DFT results

crystal, symmetry, case, method, remark, result
BeF2 (beryllium fluoride), "Fm-3m, no. 225", -, PBEsol, -, lowest optical phonon at the zone centre (negative if imaginary) -324.4 cm⁻¹
Sr3WO6 (tristrontium tungstate), "Fm-3m, no. 225", -, HSE06, -, calculated band gap 4.24 eV
BaKNbO4, "Cm, no. 8", -, r2SCAN, -, energy of formation -2.88 eV per atom
N2SeZr2, "P63/mmc, no. 194", -, r2SCAN, -, density 6.27 g/cm³; energy above competing phases -155 meV/atom; cohesive energy 6.59 eV/atom
tetragonal lithium indium oxide, -, "(110) face, 6.1 Å thick layer", rVV10, doubtful: it includes the strain energy of another functional's geometry, surface energy 1.56 J/m²
ScCr2Be6, R-3m, -, r2SCAN, -, energy of formation -0.16 eV per atom
ZrS2 (zirconium disulfide), -, "2D sheet, 180°-twisted bilayer, S-on-Zr stacking", rev-vdW-DF2, doubtful, electron affinity 5.55 eV
1T-tantalum disulfide, -, "2D sheet, 2-layer stack", LDA, -, cleavage energy 0.31 J/m²
MgSnTe4Tl2, "I-42m, no. 121", start: r²SCAN, GW (G₀W₀@r2SCAN), -, calculated band gap 1.31 eV
LiCrH2, P4/nmm, -, r2SCAN, -, largest atomic moment 2.66 μB; magnetisation 0.00 T; size of the spin polarisation at Fermi level 0.0 %; lead of parallel spins over the best other order -336.5 meV per magnetic atom
cotunnite-type strontium hydride, "Pnma, no. 62", -, HSE06, -, calculated band gap 4.16 eV
BiGdO3, "R-3, no. 148", -, r2SCAN, -, largest atomic moment 6.85 μB; magnetisation 0.00 T; lead of parallel spins over the best other order -3 meV per magnetic atom
BeMn2Ni, "P4mm, no. 99", -, r2SCAN+rVV10, -, energy of formation -0.18 eV per atom
Fe2VF6, P42/mnm, -, r2SCAN+U, -, energy of formation -2.69 eV per atom
KAsF6 (potassium hexafluoroarsenate), "R-3, no. 148", -, r2SCAN+rVV10, -, density 3.59 g/cm³; energy above competing phases -254 meV/atom; cohesive energy 3.85 eV/atom
CrF4Na2, "P21/c, no. 14", -, r2SCAN+U+rVV10, -, energy of formation -2.87 eV per atom